{"compound": "orthorhombic Mg₈Rh₂Bi₃", "space_group": "#65", "method": "r2SCAN", "shortest Mg–Rh distance [Å]": 2.67, "Mg–Mg nearest-neighbor distance [Å]": 2.71, "shortest Mg–Bi distance [Å]": 2.91}
{"compound": "cubic NaLiBa₂H₆", "space_group": "#225", "method": "r²SCAN shifted to the HSE06 gap", "refractive index extrapolated to infinite wavelength": 2.02, "high-frequency dielectric constant ε∞": 4.08, "real part of the complex refractive index at 589 nm": 2.11, "Vd": 15, "photon energy hν at the 1 per micron onset of direct absorption [eV]": 3.54, "calculated blueshift of the absorption onset from the bandgap [eV]": 0.39}
{"compound": "Tl3Pb2NpSe6", "space_group": "C2/m", "method": "r²SCAN+rVV10", "average electron effective mass [m0]": 1.70}
{"compound": "monoclinic K₂Tl₃AgBr₆", "space_group": "#12", "method": "r²SCAN with spin–orbit coupling", "SOC-induced valence-band spin splitting [meV]": 0.00, "k-linear spin-splitting coefficient of the valence band [eV Å]": 0.00, "spin-orbit-induced spin splitting in the conduction band [meV]": 0.00, "linear spin-splitting coefficient of the conduction band [eV Å]": 0.00}
{"compound": "orthorhombic V₂Mn₃Ge", "space_group": "#71", "system": "double counting: fixed, bands: r2scan, kelvin: 600", "method": "r²SCAN+DMFT at 600 K with a fixed double counting", "spectral weight on magnetic ions normalised to the total at the poorer edge of the DMFT energy gap, assigned 0 if there is no gap or a broad band sets it [%]": 0.00}
{"compound": "rhombohedral NaYIn₂Br₆", "space_group": "#146", "method": "r²SCAN+rVV10 shifted to the HSE06 gap", "photon energy hν at the 1 per micron onset of direct absorption [eV]": 4.11, "calculated blueshift of the absorption onset from the bandgap [eV]": 0.07, "photon energy hν at the 10 per micron onset of direct absorption [eV]": 4.28, "direct absorption coefficient at 589 nm [per μm]": 0.00, "ideal solar cell efficiency for a 0.5 μm thick absorber with direct absorption only [%]": 0.0}
{"compound": "tetragonal IrRhPt₁₀", "space_group": "#139", "method": "MACE-MPA-0 (machine-learned potential)", "K0 [GPa]": 259}
{"compound": "triclinic ZnFeP₂O₇", "space_group": "#2", "method": "r²SCAN+U", "heat of formation [eV per atom]": -2.24}